First-principles data

OFR2 predicts that D022 NbPd$_{3}$ [No. 139] has a volume of the unit cell of 120.2 Å³ and a number of atoms in the cell of 8.

r2SCAN gives Ba6Rh2PtAu [R3] a volume of the unit cell (hexagonal axes) of 1160 Å³ and a number of atoms in the cell of 30.

r2SCAN+U predicts that ilmenite-type CuVO3 [R-3] has a volume of the unit cell (hexagonal axes) of 302.7 Å³, a number of atoms in the cell of 30 and a volume per atom of 10.09 Å³.

r2SCAN predicts that Na$_{2}$Th$_{8}$(CN$_{2}$)$_{5}$N$_{8}$ [No. 139] has a volume of the unit cell of 1082 Å³ and a number of formula units Z of 2.